Computed values

1. YH in P4/mmm: DFT-PBE ΔEf -0.48 eV/atom
2. NbI3 in P6_3/mcm: r2SCAN+rVV10 ΔEf -0.58 eV/atom
3. ordered Cs0.5K0.5FeSe2 in C2: DFT-r2SCAN ΔEf -0.95 eV/atom
4. Hf3Rh4Ge4 in Immm: DFT-r2SCAN ΔEf -0.82 eV/atom